Calculated properties

[HSE06] Sr7CaCo2Fe6O24 in Amm2: largest unsigned sphere-projected magnetic moment among iron sites = 3.52 μ_B, largest unsigned sphere-projected magnetic moment among cobalt sites = 2.76 μ_B, largest unsigned sphere-projected magnetic moment among oxygen sites = 0.21 μ_B
[r²SCAN] RuAg₂Zn₅ in No. 139: absorption cross section per unit volume of a small sphere in water from 400 to 700 nm = 14 μm²/μm³, absorption cross section per unit volume of a small sphere in water from 700 to 1350 nm = 6.3 μm²/μm³
[r2SCAN+U] Mn₃Fe(PO₄)₄ in No. 6: on-site magnetic moment m_Fe = 3.97 μ_B
[HSE06] zinc orthosilicate phase IV: computed VBM–CBM gap = 4.65 eV; vs measured: Zn2SiO4 (willemite, R-3): band gap 5.4 eV
[r²SCAN] Pd₄Pt₅ in No. 71: Pd 4d PDOS per atom integrated over occupied states = 9.2, DOS-weighted average of E − E_F over occupied Pd 4d states = -2.71 eV, Pt 5d PDOS per atom integrated over occupied states = 8.9, DOS-weighted average of E − E_F over occupied Pt 5d states = -3.29 eV
[LDA] HfSi₃C₄ in No. 115: heat of formation = -0.09 eV atom⁻¹
[r²SCAN] KSn in No. 142: energy offset between the first and second valence bands = 0.24 eV
[r²SCAN] Ta₂FeRh in No. 123: electric field gradient V_zz at Rh = -0.47 ×10²¹ V/m², asymmetry parameter of the electric field gradient at Rh = 0.00
[r2SCAN + spin-orbit coupling] SrIn2P2 in R-3m (remark: The undoped crystal's own electrons and holes change the coefficient by 10 μV/K or more up to 10¹⁸ per cm³ at 900 K, and the second set's often at heavier doping and lower temperature too. Those values hang on the gap, and on giving electrons and holes the same relaxation time. r2SCAN usually makes a gap too narrow. HSE06 gives these bands a gap of 0.95 eV): undoped a-axis Seebeck coefficient at 600 K = -454 μV K⁻¹, undoped a-axis Seebeck coefficient at 900 K = -351 μV K⁻¹, Seebeck tensor component S_cc at 600 K without doping = 189 μV K⁻¹, Seebeck tensor component S_cc at 900 K without doping = 268 μV K⁻¹
[r2SCAN with HSE06 band edges] Zr2ON2 in P1, Al on Zr's site, site 1a at 0.79 0.32 0.04, in the growth that favours it most: midgap formation energy = 2.61 eV
[r²SCAN] Lu₄(Te₄O₁₀)(SO₄)₄ in No. 2: Lu 5d PDOS per atom integrated over occupied states = 1.2, normalized first moment of the occupied Lu 5d projected density of states about the VBM = -3.65 eV, Lu 4f PDOS per atom integrated over occupied states = 14, normalized first moment of the occupied Lu 4f projected density of states about the VBM = -1.75 eV, Te 5s PDOS per atom integrated over occupied states = 1.4, normalized first moment of the occupied Te 5s projected density of states about the VBM = -7.66 eV
[r2SCAN with HSE06 band edges] Ca₂LaNbO₆ in No. 146, zirconium at the lanthanum position (ZrLa), Δμ at the growth limit of lowest defect ΔH_f (remark: further charges may be stable): midgap formation energy = -0.97 eV